Computed values

[HSE06] CoGe2 (space group Pnnm, no. 58): unit-cell volume (Z = 2) = 88.61 Å³